DFT results

Compound  Symmetry  Case  Functional  Result
MnZrO4  P2/c  -  r²SCAN+U  mean Bader basin volume (Mn) 6.7 Å³; mean Bader basin volume (Zr) 9.8 Å³; mean Bader basin volume (O) 11.3 Å³
orthorhombic Ca2GeSe3  Immm  electrons in the conduction band  r²SCAN with spin–orbit coupling  Seebeck coefficient at 900 K (doping 1e+18 per cm³) -629 μV/K; Seebeck coefficient at 900 K (doping 1e+19 per cm³) -431 μV/K; Seebeck coefficient at 900 K (doping 1e+20 per cm³) -237 μV/K; Seebeck coefficient at 900 K (doping 1e+21 per cm³) -77 μV/K